First-principles data

With r²SCAN, we obtain for TiHfN in P3m1, trigonal a mean imaginary dielectric constant ε₂ due to interband transitions at wavelengths of 800 to 2500 nm of 21.
With r²SCAN, we obtain for HfMnBi in P4/nmm a ρ of 11.60 g/cc, an E_compound − E_competing phases of 179 meV atom⁻¹, an atomization energy per atom of 3.97 eV atom⁻¹ and a N(E_F) of 0.35 per eV per atom.
With r²SCAN, we obtain for HgAg2HF6 in Pc, monoclinic an average Ag Bader charge of 1.05 e, an average Hg Bader charge of 1.31 e, an average H Bader charge of 0.75 e and an average F Bader charge of -0.69 e.
With r²SCAN, we obtain for IrRhSr2O6 in C2/m, monoclinic a magnitude of m_s(Rh) with SOC of 0.35 Bohr magnetons, a magnitude of m_s(Ir) with SOC of 0.53 Bohr magnetons and a net spin magnetisation including spin-orbit coupling of 1.92 μB per formula unit.
Calculations on amorphous SiO2/largely crystalline HfO2 with an oxide layer of 50% Ge and 50% Lu, at 10.9×10¹⁴ cations/cm² with r2SCAN with HSE06's opening (remark: a learned potential made the glass; this method failed its lab check) yield a theoretical slab energy gap (E_c − E_v) of 4.576 eV.
Calculations on K2ZrB2O6 in R-3m, rhombohedral (for T = 300 K) with r²SCAN yield a 50% quantile of the κ_L-weighted phonon frequency distribution of 76 1/cm and a 90% quantile of the κ_L-weighted phonon frequency distribution of 216 1/cm.
With HSE06, we obtain for K6Fe2O5 in Cm a magnitude of the largest Fe magnetic moment within atomic spheres of 3.27 Bohr magnetons and a magnitude of the largest O magnetic moment within atomic spheres of 0.15 Bohr magnetons.
Calculations on Sr4TeS3 in R-3m with r2SCAN+rVV10 yield an in-plane (ab) hole effective mass of 0.80 mₑ and an effective mass of holes in the c direction of 43 mₑ.
Calculations on RbFeBP2O9H in P21/c, monoclinic with r2SCAN+U yield a total magnetic moment per atom of 0.00 μB/atom.
With MACE-MPA-0 (machine-learned potential), we obtain for Ir3Ni in Pm-3m, cubic an atomic volume of 13.8 Å^3/atom.
With r²SCAN, we obtain for ordered YPd2Ga1.5Al0.5 in P-4m2, tetragonal a N(E_F) of 0.59 per eV per atom.
With r²SCAN, we obtain for Mn4SnSb3 in P-6m2 a volume magnetization μ_0M of 0.98 T and a spin polarisation at the Fermi level of 12 %.
With r2SCAN+U ΔSCF, scaled to measurement, we obtain for Ca2AcPI4 in P3m1 (site: Ca) an estimated lowest 4f→5d absorption energy of Ce³⁺ of 2.41 eV.
With r²SCAN, we obtain for BaMgZnV2O8 in Iba2 a density of states effective mass for electrons of 2.7 mₑ, an effective DOS N_c (T = 300 K) of 1.1e+20 cm⁻³, an energy separation to the next conduction band of 0.04 eV, a hole eff. mass of 12 mₑ, a valence-band density-of-states effective mass of 14 mₑ and a valence band effective density of states N_v at 300 K of 1.2e+21 cm⁻³.
With PET-OMat-S (machine-learned potential), we obtain for Co2Ge in Pnma, orthorhombic (ε_[010] = +1.6%, uniaxial) a strain-induced change in total energy of 2.057 meV atom⁻¹ and an axial stress under uniaxial loading (tensile positive) of 3.548 GPa.
With r2SCAN+U, we obtain for NpMnRbO6 in P312, trigonal an absolute value of the nuclear quadrupole coupling constant of manganese of 2.73 MHz, a highest pure quadrupole resonance frequency of manganese of 0.820 MHz, a zz component of the O electric-field-gradient tensor in its principal axis system of 5.41 ×10²¹ V/m², an asymmetry parameter of the electric field gradient at O of 0.84, an absolute value of the nuclear quadrupole coupling constant of oxygen of 3.35 MHz and a highest pure quadrupole resonance frequency of oxygen of 0.910 MHz.